Simulation summary

1. Mo13P3N12 (P-62m, no. 189): r2SCAN+rVV10 volume of the unit cell (28 atoms) 316.7 Å³, volume per atom 11.31 Å³
2. Sc3N (R-3c): SevenNet-0 (machine-learned potential) volume of the unit cell (hexagonal axes, Z = 6) 443.8 Å³
3. TlMnTaO4 (P4_322, no. 95): PBE+U volume of the unit cell 413.8 Å³, number of atoms in the cell 28
4. MgZnO2 (P3m1, no. 156): r2SCAN volume of the unit cell 47.24 Å³, number of formula units Z 1
5. Cr3CN2 (P-6m2, no. 187): r2SCAN volume of the unit cell (6 atoms) 48.12 Å³, volume per atom 8.020 Å³
6. B1 AgCl: PBE0 volume of the unit cell 175.7 Å³, number of atoms in the cell 8, volume per atom 21.96 Å³
7. Zr2ZnO (Cmcm, no. 63): HSE06 volume of the unit cell (16 atoms) 246.5 Å³
8. Ru5B2 (P-6m2, no. 187): r2SCAN volume of the unit cell 485.5 Å³, number of atoms in the cell 42
9. Ca2Cu4SiAs3 (P-4m2, no. 115): BEEF-vdW volume of the unit cell 179.3 Å³, number of formula units Z 1
10. K2Cd2AsI3 (P-4m2, no. 115): r2SCAN+rVV10 volume of the unit cell 290.1 Å³, number of formula units Z 1
11. V4Rh4Ga2BiSb (I-4, no. 82): HSE06 volume of the unit cell 411.9 Å³, number of formula units Z 2
12. Sc2NbVO8 (I-4m2, no. 119): HSE06 volume of the unit cell 296.1 Å³, number of atoms in the cell 24, volume per atom 12.34 Å³
13. Ac2O2(CN2) (P-3m1): r2SCAN+rVV10 volume of the unit cell (Z = 1) 127.0 Å³, volume per atom 18.14 Å³
14. Zr2B (R-3m, no. 166): r2SCAN volume of the unit cell (hexagonal axes, Z = 6) 306.5 Å³, volume per atom 17.03 Å³
15. HgAlSCl (P3m1, no. 156): r2SCAN (remark: doubtful: it relaxed to a cell whose proportions differ from the given one's by over 8%) volume of the unit cell 108.0 Å³, number of atoms in the cell 4, volume per atom 27.00 Å³
16. LiCuO2 (P21/m): r2SCAN+U volume of the unit cell 376.0 Å³, number of formula units Z 10
17. NbPt6Zn (P4/mmm): PBEsol volume of the unit cell (Z = 1) 119.6 Å³
18. CsRbSbTlCl6 (F-43m, no. 216): rev-vdW-DF2 volume of the unit cell 1444 Å³, number of formula units Z 4
19. RbLi3Ga4H4 (Pm, no. 6): SevenNet-0 (machine-learned potential) (remark: doubtful: it relaxed to a cell whose proportions differ from the given one's by over 8%) volume of the unit cell 227.3 Å³, number of formula units Z 1, volume per atom 18.94 Å³
20. In3GaP3As (R3m, no. 160): PBEsol volume of the unit cell (hexagonal axes) 593.3 Å³, number of formula units Z 3
21. Ir3RhP4S4 (R3, no. 146): PBEsol volume of the unit cell (hexagonal axes, 36 atoms) 534.8 Å³
22. TaS2 (Pa-3, no. 205): LDA volume of the unit cell (Z = 4) 212.2 Å³, volume per atom 17.68 Å³
23. In5GaTe8 (I-4, no. 82): PET-MAD-S 1.6 (machine-learned potential) volume of the unit cell 924.8 Å³, number of atoms in the cell 28, volume per atom 33.03 Å³
24. Ga5Al3N8 (P3m1, no. 156): MACE-MPA-0 (machine-learned potential) volume of the unit cell 181.2 Å³, number of formula units Z 1, volume per atom 11.32 Å³
25. GeSi2 (Cm, no. 8): PET-OMat-S (machine-learned potential) volume of the unit cell (Z = 8) 555.7 Å³, volume per atom 23.15 Å³
26. AlB3N3As (P3m1, no. 156): LDA volume of the unit cell (8 atoms) 69.06 Å³
27. Li2Ca3S4 (P6_3mc, no. 186): r2SCAN volume of the unit cell 371.0 Å³, number of atoms in the cell 18
28. Pd2Pt4Ge3 (Amm2, no. 38): PBE volume of the unit cell 282.6 Å³, number of formula units Z 2
29. HgZn4S3Se2 (Imm2, no. 44): LDA volume of the unit cell 420.3 Å³, number of formula units Z 2, volume per atom 21.01 Å³
30. MgHgSe2 (P3m1): revPBE volume of the unit cell 118.5 Å³, number of formula units Z 1
31. LiCaLuF6 (P3): PET-MAD-S 1.6 (machine-learned potential) volume of the unit cell (Z = 1) 99.82 Å³, volume per atom 11.09 Å³
32. GaMo3N5 (R-3m, no. 166): r2SCAN volume of the unit cell (hexagonal axes, 54 atoms) 601.6 Å³, volume per atom 11.14 Å³